Simulation summary

We ran PBEsol+DMFT on CoAu₃C₆N₆ (P3̄1m, No. 162) and found that its largest persistent d-electron local moment in the paramagnet is 0.048 μ_B and its largest instantaneous d-electron local moment is 1.261 μ_B.
When Hf2TiC3 (I4/mmm) (on the lattice of Hf2ZrC3) is calculated with PBEsol+DMFT, the largest persistent d-electron local moment in the paramagnet is 0.000 μ_B, the largest instantaneous d-electron local moment is 1.471 μ_B and the quasiparticle mass enhancement is 1.020.